Calculations on Br5 Fr2 Li3 (C2/m) with r2SCAN+rVV10 yield an E_above_hull of 12 meV atom⁻¹, a density of 4.58 g cm⁻³ and a SOC-corrected formation energy of -1.826 eV atom⁻¹.
With vdW-DF2, we obtain for K2AuF (R-3m) (on the lattice of Rb2AuF) a calculated band gap E_g of 1.42 eV.
Calculations on P-4m2 InGaAs2(001) [zincblende (100)] on Fm-3m MgSe(100) with r2SCAN+rVV10 with HSE06 band edges yield a valence band lineup (film measured from the substrate) of 1.43 eV and a conduction band lineup (film measured from the substrate) of -0.546 eV.
With r2SCAN with HSE06 band edges, we obtain for N on the Ge site in Ca2 Ge1 Mg2 Si1 (P4mm) a (+/0) donor level above the valence band of 0.36 eV and a (+/0) donor level below the conduction band of 0.14 eV.
With r2SCAN+U, we obtain for Cr2ZrTaO8 (Cmmm) (remark: has imaginary modes) a minimum phonon frequency (negative if imaginary) of -141 cm⁻¹.
With r2SCAN+U, we obtain for Co3 O12 P3 Sr1 (Imma) (remark: without LO-TO splitting) a maximum zone-center phonon frequency (no LO-TO splitting) of 1109 cm⁻¹.
With HSE06 + spin-orbit coupling, we obtain for conduction electrons in C2 Cu1 Rb1 (P42/mmc) a thermoelectric power at 600 K and a carrier density of 1e+18 cm⁻³ of -530 uV/K, a thermoelectric power at 600 K and a carrier density of 1e+19 cm⁻³ of -338 uV/K, a thermoelectric power at 600 K and a carrier density of 1e+20 cm⁻³ of -189 uV/K and a thermoelectric power at 600 K and a carrier density of 1e+21 cm⁻³ of -83 uV/K.
With DFT (r2SCAN), we obtain for the (100) surface of Na2UO4 (Pbam) (ending in O over O and Na, from the bulk band edges) a valence band maximum below the vacuum level of 6.20 eV.
With r2SCAN+U+rVV10, we obtain for Br9 Cu2 K3 Ni1 (P-3m1) a magnetization M of 0.00 μB per atom.
With r2SCAN+rVV10, we obtain for Cr2 K2 Se6 Si1 (C2/m) a shortest Si–Se distance of 2.47 Å, a shortest Cr–Se distance of 2.54 Å and a shortest K–Se distance of 3.24 Å.
With r2SCAN shifted to the HSE06 gap, we obtain for Ba1 Lu2 O10 Si3 (P21/m) a long-wavelength refractive index of 1.73, a high-frequency dielectric constant of 3.00, a refractive index at 589 nm of 1.75, a long-wavelength birefringence of 0.020, a birefringence at a wavelength of 589 nm of 0.022 and an Abbe number V_d of 66.
Calculations on Ti4MoRu3 (P4/mmm) with DFT (r2SCAN) yield an optical absorption per unit volume of a small spherical particle in water between 400 and 700 nm of 8.3 μm²/μm³ and an optical absorption per unit volume of a small spherical particle in water between 700 and 1350 nm of 4.0 μm²/μm³.
With HSE06+BSE, we obtain for GaVO4 (Cmcm) a binding energy E_bind of the lowest momentum-direct exciton of 1.424 eV, a lowest optically allowed excitonic transition energy of 3.574 eV and a real part of the complex refractive index at 589 nm with excitonic effects of 2.087.
Calculations on Ce1 K2 La1 Te4 (P2/m) with r2SCAN+rVV10 yield an E_f of -1.71 eV atom⁻¹.
Calculations on a configurationally random alloy of Bi0.5La1.5Sn2O7 (Fd-3m) with DFT (r2SCAN) yield an enthalpy of mixing of -5.9 meV atom⁻¹, a ΔH_mix/[x(1 − x)] of -0.172 eV per shared site, a density of 7.14 g cm⁻³ and an excess volume over the linear Vegard interpolation between end members of 0.5 %.
Calculations on Mg3IrAg2In3 (P-62m) with DFT (r2SCAN) yield a DOS(E_F) of 0.29 per eV per atom.